Simulation summary

PBEsol+SOC run on FeCo2In2Ga2 [Fmmm] (remark: doubtful: the run may have ended in a false, metastable or unconverged electronic or spin state; another spin order may be lower) finished: magnetic moment = 0.92 μB/formula unit
r2SCAN+rVV10 run on monoclinic Sr2Mg13Zn4 [C2/m, monoclinic] finished: M_tot = 0.00 μB per formula unit
revPBE run on cubic BiRuO3 [Pm-3m, cubic] (remark: another spin order may be lower) finished: total spin moment = 0.90 μB per formula unit
r²SCAN run on Cr2UO6 [P-31m] finished: net magnetic moment = 0.00 μB/formula unit